Computed values

Formula; Functional; Remark; Result
SrMoO4(101) with a Ni3B(001) overlayer; r2SCAN+rVV10; this method failed a lab check: work of separation; work of separation per unit area 1.11 J/m^2
Te(10-10) with a Pb2ZrTiO6(110) [perovskite (100)] overlayer; r2SCAN+rVV10; -; "work of separation per unit area 0.451 J/m^2; shortest nearest-neighbor distance across the interface 2.45 Å; interface dipole -0.0341 eV"